magnesium zinc oxide Mg2ZnO3 [C2/m, monoclinic] / MACE-MPA-0 (machine-learned potential) / cell volume (24 atoms) 235.7 Å³